## CuZn3InS5 [P1], temperature: 300
Boltzmann equation in the hybrid HSE06 results
mean lattice thermal conductivity at 300 K by the Boltzmann equation in HSE06: 11.51 W/(m K)
lattice thermal conductivity in its worst direction at 300 K by the Boltzmann equation in HSE06: 10.79 W/(m K)
ratio of the best direction's lattice thermal conductivity to the worst's at 300 K by the Boltzmann equation in HSE06: 1.16
mean width of the phonons, as a share of their frequency, at 300 K by the Boltzmann equation in HSE06: 2.34 %
share of the lattice thermal conductivity that is tunnelling between modes at 300 K by the Boltzmann equation in HSE06: 1.94 %

## FeCo3 [P2/m]
r2SCAN results
mean Bader basin volume (Fe): 10.8 Å³
mean Bader basin volume (Co): 11.3 Å³

## RaGdCuO2(BO3) [P4bm]
r²SCAN+U results
formation energy: -2.75 eV per atom

## SrIrGa3 [Cmcm]
r2SCAN results
states at Fermi level with spin-orbit coupling: 0.41 per eV per atom

## MgMn4Ge3 [Cmmm]
r2SCAN results
formation energy: -0.08 eV per atom

## NbAuZnAl [Pmmm]
r2SCAN results
states at the Fermi level: 0.47 per eV per atom

## AgBiFe2O6(O2) [P1]
PBEsol+U results
largest longitudinal e: 2.73 C/m²
largest longitudinal d: 30.0 pC/N
largest shear d: 50.4 pC/N
size of hydrostatic d: 13.9 pC/N
largest longitudinal g: 79.6 mV m/N
largest thickness coupling k2: 17.3 %

## Mg6AuBi2 [P-62m]
r2SCAN results
permittivity at 633 nm (ε1): 8.0
permittivity at 633 nm (ε2): 32

## Zr5CdPb3 [P6_3/mcm]
r2SCAN results
formation energy: -0.35 eV per atom

## Li2AuSb [F-43m], 121Sb Mössbauer effect
r2SCAN results
isomer shift against InSb (Sb): 1.04 mm/s
quadrupole coupling (Sb): 0.00 mm/s

## ZrVIr [Imma]
r2SCAN results
states at Fermi level with spin-orbit coupling: 0.62 per eV per atom
cohesive energy with spin-orbit coupling: 6.29 eV/atom

## Ba3CaPu2O9 [P-3m1]
r2SCAN results
energy above hull: 17 meV/atom
cohesive energy: 5.86 eV/atom
density: 7.30 g/cm³
formation energy with spin-orbit coupling: -3.229 eV/atom

## ordered BiTe0.5S2.5 [Cmcm], neutral S-site vacancy (V_S)
r²SCAN+rVV10 results
change of the net moment by a vacancy: 0.00 μB

## BaB2PbO6 [R-3]
MACE-MPA-0 (machine-learned potential) results
lowest optical phonon at the zone centre (negative if imaginary): 67.46 cm⁻¹

## NdCoGe3 [I4mm], (001) surface, Nd-terminated, with Ge beneath
r2SCAN results
work function: 2.95 eV

## Y2Pt4InGa3 [P-4m2], neutral antisite In on the Pt sublattice (In_Pt) (site 2 of 3), relative to the pure elements, supercell of 30 atoms
HSE06 results
remark: doubtful: it includes the strain energy of another functional's geometry
formation energy: 2.07 eV

## Sr5BiNi2O10 [I4/mmm]
r2SCAN results
nearest neighbours (Ni–O): 1.88 Å
nearest neighbours (Bi–O): 2.25 Å
nearest neighbours (Sr–O): 2.40 Å

## C11H17CoNO7S2 [C2/c]
r²SCAN+rVV10 results
nearest neighbours (H–O): 0.99 Å
nearest neighbours (H–C): 1.08 Å
nearest neighbours (C–O): 1.25 Å
nearest neighbours (N–C): 1.33 Å
nearest neighbours (O–S): 1.53 Å
nearest neighbours (Co–O): 1.97 Å

## EuMoO4Br [P-1]
r2SCAN results
resistivity times mean free path along worst axis: 694 ×10⁻¹⁶ Ω m²
spin polarisation of current: -92 %

## boron trioxide [Fdd2]
HSE06 results
theoretical least direct gap: 8.68 eV

## La3MoO6 [R-3], (21-31) surface
r²SCAN+U results
surface ionization energy: 3.63 eV

## K3BaSrBi3S8 [R-3m]
r²SCAN+rVV10 results
volume: 27.6 Å³ per atom

## TiAl3-type Pd3In [I4/mmm], under uniaxial strain of +2.25% in the [110] direction
PET-OMat-S (machine-learned potential) results
lowest optical phonon at the zone centre (negative if imaginary): 121.8 cm⁻¹

## Ba2SnBiSb [Pmmn]
r²SCAN+rVV10 results
plasma frequency: 2.92 eV
rms Fermi velocity: 5.50 ×10⁵ m/s
resistivity times mean free path: 37.1 ×10⁻¹⁶ Ω m²
lowest plasma frequency: 1.58 eV
highest plasma frequency: 3.89 eV
resistivity times mean free path along best axis: 28.0 ×10⁻¹⁶ Ω m²

## Hf2WB6 [R-3m]
r2SCAN results
theoretical band gap: 0.00 eV

## ordered Rb0.5K2.5As [P3m1]
r²SCAN+rVV10 results
electron density of states mass: 0.16 m_e
effective density of conduction states at 300 K: 1.6e+18 per cm³
distance to the next conduction band: 2.34 eV
hole mass: 4.2 m_e
hole density of states mass: 11 m_e
effective density of valence states at 300 K: 9.5e+20 per cm³

## TiMo2Ga [Ama2]
r2SCAN results
interband ε2 (3 eV): 23
interband ε2 (5 eV): 9.8

## Ga0.8125Al0.1875N/Ga0.5625Al0.4375N heterojunction (substrate: GaN(0001))
HSE06 with spin–orbit coupling results
electron barrier from the first layer into the second: 0.286 eV
theoretical first layer's gap: 3.572 eV
theoretical second layer's gap: 4.003 eV

## LaYMn2Si2 [P4mm]
r2SCAN results
plasma frequency: 1.44 eV
rms Fermi velocity: 1.68 ×10⁵ m/s
resistivity times mean free path: 47.6 ×10⁻¹⁶ Ω m²
lowest plasma frequency: 1.08 eV
highest plasma frequency: 1.59 eV
resistivity times mean free path along best axis: 41.2 ×10⁻¹⁶ Ω m²

## Cu3AgCl4 [I-42m]
HSE06 results
density: 4.181 g/cm³
mean distance to the nearest neighbour: 2.393 Å
lattice constant a: 5.612 Å
lattice constant c: 11.11 Å
mean distance from the Cu site to its 4 nearest neighbours: 2.367 Å

## ordered CdSe0.2S0.8 [R3m]
r²SCAN+rVV10 and r²SCAN results
elastic constant (C11): 87.8 GPa
elastic constant (C12): 50.3 GPa
elastic constant (C13): 45.2 GPa
elastic constant (C33): 93.4 GPa
elastic constant (C44): 13.3 GPa
elastic constant (C14): -7.3 GPa

## NiCu5Al2 [P4/mmm]
r2SCAN results
field gradient Vzz (Ni): -4.64 ×10²¹ V/m²
field gradient's asymmetry (Ni): 0.00
quadrupole coupling size (Ni): 18.2 MHz
highest NQR line (Ni): 9.09 MHz